Task: estimate the PET-OMAD-S (machine-learned potential) result for BaCaLa2Au in P4/mmm.
Answer: conventional cell volume (5 atoms) 202.1 Å³ and volume per atom 40.42 Å³

Task: estimate the r2SCAN result for LiBeN in P4/nmm.
Answer: unit cell volume 42.90 Å³, number of formula units Z 2 and volume per atom 7.150 Å³

Q: What does PBEsol give for In2Ga2AlSb5 in I-4m2?
A: The unit cell volume (20 atoms) is 619.9 Å³.

Task: estimate the r2SCAN result for Ga18Al17Ge2As35 in P1.
Answer: conventional cell volume (Z = 1) 1645 Å³